Calculated properties

Calculations on orthorhombic Cu2GeSe3 in Imm2 with r2SCAN + SOC (remark: The undoped crystal's own electrons and holes change the coefficient by 10 μV/K or more up to 10²¹ per cm³ at 300 K, up to 10²¹ at 600 K and up to 10²¹ at 900 K, and the second set's often at heavier doping and lower temperature too. Those values, of which some even have their sign reversed, hang on the overlap, and on giving electrons and holes the same relaxation time. r2SCAN can close a real gap) yield an undoped Seebeck coefficient at room temperature in the density-of-states scattering model of -21 μV K⁻¹, an undoped Seebeck coefficient at 600 K in the density-of-states scattering model of -37 μV K⁻¹ and an undoped Seebeck coefficient at 900 K in the density-of-states scattering model of -44 μV K⁻¹. Calculations on the (010) surface plane of cesium fluorosulfate in P2₁/c, No. 14 (OF termination above Cs, from the bulk band edges) with HSE06 yield a conduction band minimum below the vacuum level of 0.86 eV.